Computed values

r²SCAN gives double perovskite Ba₂ScNbO₆ (Fm3̄m) (at 300 kelvin) a median MFP of heat-carrying phonons of 15 nm, a v_median of heat-carrying phonons of 3.4 km/s and a median relaxation time of heat-carrying phonons of 6.2 ps.
r²SCAN predicts that wurtzite-stannite Cu₂ZnGeS₄ (Pmn2₁) (at 600 kelvin) has a median MFP of heat-carrying phonons of 75 nm, a v_median of heat-carrying phonons of 2.6 km/s and a median relaxation time of heat-carrying phonons of 25 ps.
r2SCAN+rVV10 predicts that sodium lanthanum cerium sulfide (Na₄La₃CeS₈) (R3̄m) (at 600 kelvin) has a median MFP of heat-carrying phonons of 10 nm, a v_median of heat-carrying phonons of 2.4 km/s and a median relaxation time of heat-carrying phonons of 3.9 ps.
r²SCAN gives RbLaW2O8 (C2/m) (at 300 K) a median MFP of heat-carrying phonons of 21 nm, a v_median of heat-carrying phonons of 2.1 km/s and a median relaxation time of heat-carrying phonons of 8.6 ps.
r²SCAN gives strontium calcium copper oxide (SrCaCuO₃) (C2/m) (at 300 kelvin) a median MFP of heat-carrying phonons of 27 nm, a v_median of heat-carrying phonons of 3.4 km/s and a median relaxation time of heat-carrying phonons of 7.5 ps.
r²SCAN gives lithium zinc tungsten oxide (Li₂ZnW₂O₈) (P1̄) (at 600 kelvin) a median MFP of heat-carrying phonons of 5.6 nm, a v_median of heat-carrying phonons of 2.7 km/s and a median relaxation time of heat-carrying phonons of 2.2 ps.
r²SCAN predicts that samarium manganese gallium sulfide (Sm₃MnGaS₇) (P6₃) (at 300 kelvin) has a median MFP of heat-carrying phonons of 48 nm, a v_median of heat-carrying phonons of 2.4 km/s and a median relaxation time of heat-carrying phonons of 15 ps.
r2SCAN+rVV10 gives cadmium zinc telluride (CdZnTe₂) (R3m) (at 300 kelvin) a median MFP of heat-carrying phonons of 71 nm, a v_median of heat-carrying phonons of 1.7 km/s and a median relaxation time of heat-carrying phonons of 46 ps.
r2SCAN+rVV10 gives calcium magnesium telluride (Ca₄MgTe₅) (R3̄m) (at 300 kelvin) a median MFP of heat-carrying phonons of 23 nm, a v_median of heat-carrying phonons of 1.9 km/s and a median relaxation time of heat-carrying phonons of 12 ps.
r²SCAN gives In₇RhGeO₈ (F4̄3m) (at 300 kelvin) a median MFP of heat-carrying phonons of 74 nm, a v_median of heat-carrying phonons of 2.9 km/s and a median relaxation time of heat-carrying phonons of 29 ps.
r²SCAN predicts that KNaEuNbO₅ (P4/nmm) (at 300 kelvin) has a median MFP of heat-carrying phonons of 33 nm, a v_median of heat-carrying phonons of 2.5 km/s and a median relaxation time of heat-carrying phonons of 11 ps.